First-principles data

cubic Cu (100)/trigonal PtS2 (0001) junction / r2SCAN+rVV10 / shortest distance across: 2.22 Å / interface dipole: -0.687 eV
Zr5Ir2In4 [Pbam] / r2SCAN / calculated band gap with spin-orbit coupling: 0.00 eV
Mg(NO3)2·2H2O [P21/c], mobile holes (h⁺) / r2SCAN+SOC (remark: The holes are so heavy that they may hop rather than move in bands, which the calculation assumes) / highest power factor over relaxation time (300 K): 12 ×10¹⁰ W/(m K² s) / highest power factor over relaxation time (600 K): 12 ×10¹⁰ W/(m K² s) / highest power factor over relaxation time (900 K): 11 ×10¹⁰ W/(m K² s)
KAlSb4 [Pnma] / r2SCAN / energy of the cheapest swap of two unlike atoms: 1.32 eV